DFT results

With DFT (PBEsol), we obtain for La2CoGaO6 (R-3) (temperature: 300) a lattice thermal conductivity in its best direction at 300 K by the Boltzmann equation in PBEsol of 2.37 W/(m K), a lattice thermal conductivity in its worst direction at 300 K by the Boltzmann equation in PBEsol of 1.90 W/(m K), a ratio of the best direction's lattice thermal conductivity to the worst's at 300 K by the Boltzmann equation in PBEsol of 1.25, a mean lattice thermal conductivity with one isotope of each element at 300 K by the Boltzmann equation in PBEsol of 2.06 W/(m K), a mean width of the phonons, as a share of their frequency, in PBEsol at 300 K of 4.3 % and a share of the lattice thermal conductivity that is tunnelling between modes at 300 K by the Boltzmann equation in PBEsol of 23 %.
Calculations on CuBe2BS4 (I-42m) (temperature: 300) with DFT (PBEsol) yield a lattice thermal conductivity in its best direction at 300 K by the Boltzmann equation in PBEsol of 25.98 W/(m K), a mean lattice thermal conductivity with one isotope of each element at 300 K by the Boltzmann equation in PBEsol of 25.59 W/(m K), a share of the heat-carrying phonons' scattering that is by four-phonon collisions at 300 K by the Boltzmann equation in PBEsol of 7 % and a free path beyond which half of the heat is carried at 300 K by the Boltzmann equation in PBEsol of 218.7 nm.
With DFT (PBEsol), we obtain for CuRhO2 (P63/mmc) (temperature: 300) a lattice thermal conductivity in its best direction at 300 K by the Boltzmann equation in PBEsol of 69.60 W/(m K), a mean lattice thermal conductivity with one isotope of each element at 300 K by the Boltzmann equation in PBEsol of 72.01 W/(m K), a share of the heat-carrying phonons' scattering that is by four-phonon collisions at 300 K by the Boltzmann equation in PBEsol of 15 % and a free path beyond which half of the heat is carried at 300 K by the Boltzmann equation in PBEsol of 89.9 nm.
With DFT (PBEsol), we obtain for CaZrO3 (R3c) (temperature: 300) a lattice thermal conductivity in its best direction at 300 K by the Boltzmann equation in PBEsol of 8.16 W/(m K), a mean lattice thermal conductivity with one isotope of each element at 300 K by the Boltzmann equation in PBEsol of 8.11 W/(m K), a share of the heat-carrying phonons' scattering that is by four-phonon collisions at 300 K by the Boltzmann equation in PBEsol of 5 % and a free path beyond which half of the heat is carried at 300 K by the Boltzmann equation in PBEsol of 42.2 nm.
With DFT (PBEsol), we obtain for ordered Ge0.25Si0.75 (I-42d) (temperature: 300) a lattice thermal conductivity in its best direction at 300 K by the Boltzmann equation in PBEsol of 59.59 W/(m K), a lattice thermal conductivity in its worst direction at 300 K by the Boltzmann equation in PBEsol of 54.54 W/(m K), a ratio of the best direction's lattice thermal conductivity to the worst's at 300 K by the Boltzmann equation in PBEsol of 1.09, a mean lattice thermal conductivity with one isotope of each element at 300 K by the Boltzmann equation in PBEsol of 62.24 W/(m K), a mean width of the phonons, as a share of their frequency, at 300 K by the Boltzmann equation in PBEsol of 0.4 % and a free path beyond which half of the heat is carried at 300 K by the Boltzmann equation in PBEsol of 1126.3 nm.
Calculations on La2ThO4Se (P4/mmm) (temperature: 300) with DFT (PBEsol) yield a lattice thermal conductivity in its best direction at 300 K by the Boltzmann equation in PBEsol of 9.54 W/(m K), a lattice thermal conductivity in PBEsol at 300 K in the worst direction of 2.68 W/(m K), a ratio of the lattice thermal conductivity in PBEsol at 300 K in the best direction to that in the worst of 3.6, a mean lattice thermal conductivity with one isotope of each element at 300 K by the Boltzmann equation in PBEsol of 7.31 W/(m K), a mean width of the phonons, as a share of their frequency, at 300 K by the Boltzmann equation in PBEsol of 1.8 % and a free path beyond which half of the heat is carried at 300 K by the Boltzmann equation in PBEsol of 18.1 nm.